* tetragonal EuAg4In8 (I4/mmm): r2SCAN N(E_F) 0.35 per eV per atom
* tetragonal Y2TiGe2 (P4/mbm): r2SCAN N(E_F) 0.44 per eV per atom